Computed values

Be3N2 (beryllium nitride) (space group R-3c)
functional: r2SCAN, harmonic, at constant volume
isochoric heat capacity at 298 K from r2SCAN harmonic lattice dynamics: 68.5 J/(mol K)
measured: Be3N2 (α, cubic, Ia-3): heat capacity = 15.38 cal/(mol K) (298 K)

AgAl with Cu on 3 of 10 Ag sites
functional: DFT-r2SCAN
remark: it fails the test of stability
volume change vs. the unreacted elements: -0.383 %
heat of formation: -0.00958 eV/atom
decomposition energy (compound minus competing phases): 0.079 eV/atom